We ran r2SCAN on NbNiCu [Imm2] and found that its real part of the dielectric constant at a wavelength of 633 nm is 2.4 and its imaginary part of the dielectric function at 633 nm is 24. When LiMg2Be8AlN8 [C2/m] (gap: G0W0) is calculated with r2SCAN with the gap of G0W0 from r2SCAN, with independent particles, the max. principal optical refractive index extrapolated to zero photon energy is 2.05 and the E_0 (Wemple-DiDomenico model) is 11.5 eV. We ran r2SCAN + spin-orbit coupling on rock-salt LaSb [Fm-3m] (remark: The undoped crystal's own electrons and holes change the coefficient by 10 μV/K or more up to 10²⁰ per cm³ at 300 K, up to 10²⁰ at 600 K and up to 10²⁰ at 900 K, and the second set's often at heavier doping and lower temperature too. Those values, of which some even have their sign reversed, hang on the overlap, and on giving electrons and holes the same relaxation time. r2SCAN can close a real gap. HSE06 gives these bands no gap) and found that its intrinsic thermopower at room temperature is -15 μV K⁻¹, its intrinsic thermopower at 600 K is -24 μV K⁻¹ and its intrinsic thermopower at 900 K is -25 μV K⁻¹. We ran r2SCAN's bands fitted to HSE06's (with spin-orbit coupling) on In6Se7 [P21/m] (temperature: 600, bands: hse06, doping: 19) and found that its HSE06+SOC band gap of the bands used (negative for band overlap) is 0.30 eV.